First-principles data

r²SCAN predicts that Al incorporated on the Si sublattice (Al_Si) in Zn2GeSiAs4 (space group No. 121) (1/4 substitution) has a lattice parameter a of 5.565 Å, a lattice parameter c of 11.41 Å, an average distance from the dopant site to its 4 nearest neighbors of 2.446 Å and a relative change in volume per atom of 0.543 %. r²SCAN+U predicts that Rb2CdPu3O12 (space group No. 2) has a rubidium electric field gradient (Vzz) of -0.36 ×10²¹ V/m², a Rb-site field-gradient asymmetry parameter of 0.57, a magnitude of the Rb quadrupole coupling constant of 1.15 MHz, a highest Rb NQR frequency of 0.607 MHz, a cadmium electric field gradient (Vzz) of 4.96 ×10²¹ V/m² and a Cd-site field-gradient asymmetry parameter of 0.89.